Calculated properties

V6Fe12Ga5Ge in Pmmm | DFT-r2SCAN | density: 7.99 g/cm³ | energy above competing phases: 35 meV/atom | cohesive energy: 4.42 eV/atom | states at Fermi level: 0.37 per eV per atom
Li2MnRhO6 in C2 | DFT-r2SCAN | energy above hull: 162 meV/atom | cohesive energy: 4.37 eV/atom | density: 4.34 g/cm³
Al1 B6 Cr2 in P6/mmm, #191 | DFT-r2SCAN | elastic constant (C11): 604 GPa | elastic constant (C12): 116 GPa | elastic constant (C13): 80.8 GPa | elastic constant (C33): 402 GPa | elastic constant (C44): 137 GPa
ordered Ba₀.₅Ca₀.₅O in P4/mmm, #123 | GW (G₀W₀@r2SCAN) | calculated smallest direct gap: 3.982 eV
Rb2KTlI4 in P2/m | LMBJ (remark: doubtful) | mean electron effective mass: 0.71 electron masses
LaCoInO5 in R3 | r2SCAN+U | density: 6.77 g/cm³ | energy above competing phases: 78 meV/atom
film of Fm3̄m HfN(100) on Fm3̄m Mg₂Ge(111) | r2SCAN+rVV10 (remark: this method failed a lab check: work of separation) | work of separation: 1.07 J/m²
HoAl3(BO3)4 in R32 | DFT-r2SCAN | lattice thermal conductivity along a at 300 K by the Boltzmann equation in r2SCAN: 9.72 W/(m K) | lattice thermal conductivity along b at 300 K by the Boltzmann equation in r2SCAN: 9.72 W/(m K) | lattice thermal conductivity along c at 300 K by the Boltzmann equation in r2SCAN: 10.19 W/(m K) | free path beyond which half of the heat is carried at 300 K by the Boltzmann equation in r2SCAN: 20.7 nm | mean lattice thermal conductivity with one isotope of each element at 300 K by the Boltzmann equation in r2SCAN: 9.93 W/(m K) | share of the heat-carrying phonons' scattering that is by four-phonon collisions at 300 K by the Boltzmann equation in r2SCAN: 6.0 %